DFT results

Au2B2Se3S (space group C2) by r2SCAN => highest frozen-ion linear electro-optic coefficient 2.67 pm/V